Calculated properties

Task: estimate the r2SCAN+U result for PbFePuO6 in P-31c.
Answer: m_n* parallel to the (001) plane 12 m₀ and c-axis electron effective mass 4.5 m₀

Q: What does r2SCAN+rVV10 give for RaGdAgTe3 in Cmcm?
A: The m_e* along a is 0.29 m₀, the electron effective mass m_e* along the b direction is 0.94 m₀ and the c-axis electron effective mass is 2.3 m₀.

Q: What does r²SCAN give for CaAcPH2 in Cmcm?
A: The c-axis electron effective mass is 0.25 m₀, the electron effective mass m_e* along the b direction is 0.47 m₀ and the m_e* along a is 0.47 m₀.

Q: What does r²SCAN give for AlGeF5 in Immm?
A: The m_e* along a is 0.61 m₀, the electron effective mass m_e* along the b direction is 0.80 m₀ and the c-axis electron effective mass is 6.2 m₀.

Task: estimate the r2SCAN+rVV10 result for C16H14CdN6S4 in P-1.
Answer: effective electron mass along a direction 15° from [010] 4.8 m₀ and m_e* (18° from c*) 11 m₀

Q: What does r2SCAN+rVV10 give for Ca(OH)Cl·4H2O in P-1?
A: The m_e* at 20° from [101] is 0.47 m₀, the m_e* at 6° from [10−1] is 0.50 m₀ and the electron effective mass at 7° from the normal to the ac plane is 0.58 m₀.

Task: estimate the r²SCAN result for Rb2KNaH4 in Cmcm.
Answer: m_e* along a 0.54 m₀, c-axis electron effective mass 0.69 m₀ and electron effective mass m_e* along the b direction 3.1 m₀

Q: What does r2SCAN+U give for MgCo4O8 in R3m?
A: The m_n* parallel to the (001) plane is 1.9 m₀.

Task: estimate the r2SCAN+U+rVV10 result for CsBiVI6 in P312.
Answer: m_n* parallel to the (001) plane 2.3 m₀ and c-axis electron effective mass 2.5 m₀

Q: What does r2SCAN+U give for SrCuNiF6 in C2?
A: The m_e* at 9° from [101] is 40 m₀.

Q: What does r2SCAN+rVV10 give for C2H6ONCl in P2_1/m?
A: The c-axis electron effective mass is 2.2 m₀, the electron effective mass m_e* along the b direction is 2.2 m₀ and the electron effective mass m* parallel to the reciprocal axis a* is 16 m₀.

Q: What does r²SCAN give for Mg5MnS6 in C2/m?
A: The electron effective mass along a direction 3° from [001] is 1.5 m₀, the electron effective mass m_e* along the b direction is 2.3 m₀ and the conduction-band effective mass 3° off the bc-plane normal is 4.0 m₀.